OFR2 run on SrScPt2Zn in I-4m2 (remark: doubtful: it includes the strain energy of another functional's geometry) finished: formation energy = -0.9 eV per atom
r²SCAN+rVV10 run on Co6Fe3Al2In in Immm finished: formation energy = -0.3 eV per atom